DFT results

Task: estimate the DFT (PBEsol) result for NbPdGe (I4mm).
Answer: orientationally averaged ρλ figure of merit 11.43 10⁻¹⁶ Ω m², basal-plane ρλ 8.993 10⁻¹⁶ Ω m², ρ × λ parallel to the c axis 25.01 10⁻¹⁶ Ω m², isotropic Poisson ratio (VRH) 0.387, longitudinal wave velocity of the polycrystalline aggregate 5.012 km s⁻¹ and isotropic aggregate VS 2.155 km s⁻¹

Task: estimate the DFT (PBEsol) result for MnZn3Pt12 (Im-3m).
Answer: frequency of the lowest Γ-point optical mode (negative values denote imaginary frequencies) 53.15 cm^-1

Task: estimate the DFT (r2SCAN) result for HfV2N (P4/nmm).
Answer: formation energy -1.0 eV atom⁻¹

Task: estimate the hybrid DFT (HSE06) result for Mg4Bi2O (I4/mmm).
Answer: calculated bandgap 0.2 eV

Task: estimate the DFT (r2SCAN) result for Ba2AuScO4 (P4/mmm).
Answer: rigidity modulus 36.3 GPa, elastic modulus (E) 96.8 GPa, Poisson's ratio (μ) 0.33, crystal density 6.79 g/cc, bulk modulus B 96.7 GPa and A^U 3.4

Task: estimate the DFT (r2SCAN) result for Ba2FeScO5 (Cmc21).
Answer: T_MFA 548 K, θCW -535 K, magnon band width 60 meV and largest spin-wave velocity 31 km s⁻¹

Q: What does DFT (r2SCAN) give for Sr3Si on amorphous Al2O3 (remark: a learned potential made the glass)?
A: The workfunction of the detached gate metal is 2.614 eV.

Task: estimate the DFT (r2SCAN) result for Li2Si3O7 (Pbcm).
Answer: mean Bader basin volume V_Bader of Li 3.0 Å3, mean Bader basin volume V_Bader of Si 2.8 Å3 and mean Bader basin volume V_Bader of O 18.3 Å3

Task: estimate the PET-OMAD-S+D3(BJ) (machine-learned potential) result for C10H10F6ClN2P (C2/m) (+4.5% shear deformation between [100] and [010]).
Answer: elastic strain energy -0.005 meV per atom and stress in shear 0.022 GPa

Q: What does PET-OMAD-S (machine-learned potential) give for ZnPtPd2 (P4/mmm)?
A: The Hill shear modulus is 52.24 GPa, the Young's modulus E in the Hill approximation is 143.3 GPa, the C11 is 216.5 GPa, the C12 is 167.5 GPa, the C13 is 171.9 GPa and the C33 is 224.0 GPa.

Task: estimate the HSE06 with r2SCAN's spin-orbit shift result for MoSeTe on In2Se3-tet.
Answer: calculated band gap of In2Se3-tet 1.50 eV and calculated band gap of MoSeTe 1.59 eV

Q: What does r2SCAN+rVV10 give for Zn3O2(CO3) (C2) (nonmagnetic calculation)?
A: The calculated min. direct gap is 2.05 eV.

Q: What does r2SCAN with HSE06 band edges give for a substitutional C impurity at the N site in ordered Ga0.25Al0.75N (Pmn21) (position 2a, x/a = 0, y/b = 0.17, z/c = 0.39)?
A: The number of unpaired electrons in the +2 charge state is 3, the number of unpaired electrons in the +1 charge state is 2, the number of unpaired electrons in the 0 charge state is 1 and the number of unpaired electrons in the -1 charge state is 0.00.

Task: estimate the rev-vdW-DF2 result for CrO2 (R3m).
Answer: median energy of optical transitions 2.606 eV

Task: estimate the DFT (r2SCAN) result for Mg4NiIn (Immm).
Answer: formation energy -0.1 eV atom⁻¹

Q: What does hybrid DFT (HSE06) give for interstitial Ga in YGaS3 (Ama2)?
A: The (3+/1+) charge transition level above the VBM is 0.80 eV and the (3+/1+) charge transition level below the CBM is 2.04 eV.

Q: What does DFT (r2SCAN) give for La3RuAg (P-1)?
A: The N_5d(EF) of La in states/(eV·La atom) is 0.86, the N_4f(EF) of La in states/(eV·La atom) is 0.072, the N_4d(EF) of Ru in states/(eV·Ru atom) is 0.24 and the N_4d(EF) of Ag in states/(eV·Ag atom) is 0.045.

Q: What does TM give for Cu3Ni3C2 (R32) (1 + 1 superlattice) (remark: doubtful: it includes the strain energy of another functional's geometry)?
A: The formation energy is 0.3 eV atom⁻¹.

Task: estimate the rVV10 result for a sheet of Zr2Sn3S3Se7 (Cm) (1 layer).
Answer: cleavage energy Ecl 0.3 J/m2

Task: estimate the r2SCAN+rVV10 result for C20H12FeN8Pt (P-1).
Answer: dNN(C–H) 1.08 Å, dNN(C–N) 1.16 Å, closest C–C contact distance 1.37 Å, dNN(Fe–N) 1.89 Å and dNN(Pt–C) 1.97 Å

Task: estimate the DFT (r2SCAN) result for Ti6MnSe2 (P-62m).
Answer: rigidity modulus 69.0 GPa, elastic modulus (E) 176 GPa, Poisson's ratio (μ) 0.27, crystal density 5.88 g/cc, bulk modulus B 127 GPa and A^U 0.22

Q: What does GAM give for HgTa2O6 (Imm2)?
A: The effective mass of electrons is 0.68 m₀.

Q: What does r2SCAN+D3(BJ) give for a substitutional Pt impurity at the Cu site in Mg2CuGaS4 (I-42m) (1 of 5 replaced)?
A: The calculated widest band gap in the vicinity of the Fermi level is 0.997 eV and the calculated ε(lowest unoccupied) − ε(highest occupied) is 0.685 eV.

Task: estimate the DFT (r2SCAN) result for Zr3ZnIn (P21/m).
Answer: formation energy -0.3 eV atom⁻¹